First-principles data

In2 Pb2 Sc5 (Cmce, no. 64) was studied in r2SCAN, where its density ρ equals 6.53 g/cm^3, its formation energy with respect to competing phases equals 48 meV/atom, its crystal binding energy relative to isolated atoms equals 3.92 eV per atom and its total density of states (TDOS) at EF equals 0.49 per eV per atom. Zr2Pb (I4/mmm) was studied in r2SCAN+rVV10, where its density ρ equals 9.40 g/cm^3, its crystal binding energy relative to isolated atoms equals 5.33 eV per atom and its total density of states (TDOS) at EF equals 0.398 per eV per atom. Within r2SCAN+U, hexagonal SrNiO3 (remark: elastically unstable) is found to have a density ρ of 5.44 g/cm^3. MgHg3S3Te (P3m1) was studied in r2SCAN, where its density ρ equals 6.423 g/cm^3, its mean nearest-neighbour (NN) spacing equals 2.572 Å, its unit-cell parameter a equals 4.267 Å, its lattice constant c equals 27.87 Å and its ⟨d⟩ from the Hg site to its 4 NNs equals 2.642 Å. Cd1 Mg2 S3 (Fdd2, no. 43) was studied in r2SCAN, where its density ρ equals 3.03 g/cm^3, its formation energy with respect to competing phases equals 21 meV/atom and its crystal binding energy relative to isolated atoms equals 3.59 eV per atom. 66Al2O3–22.6Ta2O5–11.3TiO2 glass (mol%) was studied in r2SCAN+rVV10 (remark: a learned potential made the glass), where its density ρ equals 4.888 g/cm^3, its Young's modulus equals 135.350 GPa, its mean cationic coordination number ⟨CN⟩ equals 4.995, its average distance between bonded atoms equals 1.870 Å and its per-atom formation energy equals -3.160 eV per atom. Within r2SCAN+rVV10, 37.1Al2O3–48.5SiO2–14.4P2O5 glass (mol%) (remark: a learned potential made the glass) is found to have a density ρ of 2.55 g/cm^3. Within r2SCAN+rVV10, 50HfO2–50PbO glass (mol%) (remark: a learned potential made the glass) is found to have a density ρ of 8.740 g/cm^3, a Young's modulus of 58.453 GPa, a mean cationic coordination number ⟨CN⟩ of 5.317, an average distance between bonded atoms of 2.237 Å and a per-atom formation energy of -2.699 eV per atom. Within r2SCAN, Cr1 N4 Sr3 (Pmn21, no. 31) (remark: elastically unstable) is found to have a density ρ of 4.24 g/cm^3. FeSO3·3H2O (P21/c, no. 14) was studied in r2SCAN+U+rVV10, where its density ρ equals 2.52 g/cm^3. Experimentally, it has a density of 2.55 g/cm³. Within r2SCAN, Hg3 S1 Se1 Te2 Zn1 (Cm, no. 8) is found to have a density ρ of 7.240 g/cm^3, a mean nearest-neighbour (NN) spacing of 2.540 Å, a unit-cell parameter a of 8.760 Å, a length of lattice vector b of 8.831 Å, a lattice constant c of 7.522 Å and a lattice angle β of the conventional cell of 125.5 deg.